[r²SCAN+rVV10] monoclinic CsCr3As3 (P21/m): magnetic moment per formula unit = 2.37 μB
[GGA-PBE] trigonal Ti5Nb2In2B10 (P3m1): magnetic moment per formula unit = 0.00 μB
[r²SCAN+U] tetragonal BaLa4Cu4FeO13 (P4/m): magnetic moment per formula unit = 0.00 μB
[r2SCAN meta-GGA] orthorhombic Y3Si5 (Fdd2): magnetic moment per formula unit = 0.00 μB
[HSE06+D3] rhombohedral MgAl2Se4 (R-3m): magnetic moment per formula unit = 0.00 μB
[r2SCAN meta-GGA] monoclinic La4BiO4(SO4)(OH)S2 (Pc): magnetic moment per formula unit = 0.00 μB
[r2SCAN meta-GGA] trigonal Rb2Li6Pd (P-3m1): magnetic moment per formula unit = 0.00 μB
[r²SCANh] monoclinic Ge(SO4)2 (P21/c): magnetic moment per formula unit = 0.00 μB